Simulation summary

Co2 F9 K3 Tl1 (P-3m1, No. 164) by r2SCAN+U → hole mass (in the ab plane) 7.2 m_e
TlPaCl6 (R-3) by r2SCAN+rVV10 → hole mass (in the ab plane) 4.7 m_e, hole mass (along c) 2.3 m_e
FrRbSeO3 (P-3m1) by r²SCAN → hole mass (in the ab plane) 11 m_e, hole mass (along c) 1.4 m_e
Ag1 Ca1 S3 Y1 (Cmcm, No. 63) by r²SCAN → hole mass (along c) 0.54 m_e, hole mass (along a) 1.4 m_e, hole mass (along b) 2.3 m_e